DFT results

| Crystal | Symmetry | System | Functional | Remark | Result |
|---|---|---|---|---|---|
| TiCoCu₄ | F-43m | - | MACE-MPA-0 (machine-learned potential) | - | softest optical mode frequency at q = 0 (negative if unstable) 47.31 cm-1 |
| InGa₄Al₃As₈ | Pm | point defect Cd_Ga (site 4 of 4), 1 in 16 | DFT-PBEsol | - | calculated largest eigenvalue gap in the neighborhood of the Fermi level 0.657 eV; calculated highest occupied to lowest unoccupied eigenvalue gap 0.000 eV |
| Zr₃CoAu | C2/m | - | DFT-r2SCAN | - | N(E_F) with SOC 0.97 per eV per atom |
| NaTl3F6 | Fm-3m | - | r2SCAN shifted to the HSE06 gap | - | direct absorption onset at α = 10 μm⁻¹ 4.93 eV; α at 589 nm (direct transitions only) 0.00 per μm; η_max of an ideal 0.5 μm thick solar cell (direct transitions only) 0.0 % |
| LaRh₂B₂N | I4/mmm | - | DFT-PBEsol | without LO-TO splitting | ω_max(Γ) 1159 cm-1 |
| TlNpWO6 | C2/m | - | DFT-r2SCAN | - | energy above the convex hull 73 meV per atom; cohesive energy of the solid 5.93 eV/atom; crystallographic density D_x 7.61 g/cc; heat of formation with spin-orbit effects included -2.426 eV/atom |
| RhPdBi₆ | C2/m | - | r2SCAN+rVV10 | - | Rh–Bi nearest-neighbor distance 2.71 Å; Pd–Bi nearest-neighbor distance 2.75 Å |
| double perovskite NiMnIn₂O₆ | - | - | r2SCAN+U shifted to the HSE06 gap | - | long-wavelength refractive index 2.36; electronic contribution to the dielectric constant 5.59; refractive index at 589 nm 2.52; optical anisotropy Δn in the long-wavelength limit 0.046; birefringence at 589 nm 0.061; ν_d 9.7 |
| CsMgSiTe3 | P21/c | - | DFT-HSE06 | - | calculated VBM–CBM gap 2.8 eV |
| GeSiC | I-4m2 | +1.5% biaxial strain in the (001) plane | DFT-r2SCAN | - | electronic density of states near the Fermi level (within about 0.2 eV) 0.065 states/eV per atom; elastic strain energy 4.927 meV per atom; avg. in-plane stress (+ = tension) 3.916 GPa |
| Pb₄MgSe₅ | R-3m | - | r2SCAN+rVV10 shifted to the HSE06 gap | - | ordinary index n_o at 589 nm (E ⊥ c) 4.78; refractive index for 589 nm light polarised parallel to the c-axis 5.13 |
| KAgSO4 | P31c | - | DFT-r2SCAN | - | S–O nearest-neighbor distance 1.47 Å; Ag–O nearest-neighbor distance 2.32 Å; K–O nearest-neighbor distance 2.82 Å |
| Mg₈Pd₂Pt | Immm | - | DFT-r2SCAN | - | colour parameter L* 84; CIELAB a* 10; b* value 5; C*_ab 11 |
| Ta₅Pd₂ | I4/mmm | +1.6% biaxial strain in the (001) plane | MACE-MPA-0 (machine-learned potential) | - | softest optical mode frequency at q = 0 (negative if unstable) 57.62 cm-1 |
| In₅Sn | C2/m | recoil-free γ-ray resonance absorption by tin-119 | DFT-r2SCAN | - | Sn isomer shift δ (vs. CaSnO₃ or SnO₂) 2.61 mm/s; tin quadrupole splitting Δ 0.67 mm/s; principal component of the electric field gradient at the tin site -7.89 ×10²¹ V/m²; EFG asymmetry (Sn) 0.43 |
| YTi₂Rh₃ | P4/mmm | - | DFT-r2SCAN | - | shear elastic modulus 54.8 GPa; Young's modulus (Y) 148 GPa; Poisson ratio (ν) 0.35; crystallographic density D_x 8.29 g/cc; bulk modulus (K) 160 GPa; universal elastic anisotropy index 0.23 |